Simulation summary

compound	system	method	remark	formation energy with Fermi level in mid gap [eV]
pyrite platinum diphosphide	selenium-for-phosphorus substitution, at the chemical potential limit most favorable to the defect	r²SCAN with HSE06 band edges	further charges may be stable	0.62
chalcopyrite cadmium silicon diarsenide	cadmium vacancy defect, at the chemical potential limit most favorable to the defect	r²SCAN with HSE06 band edges	further charges may be stable	1.14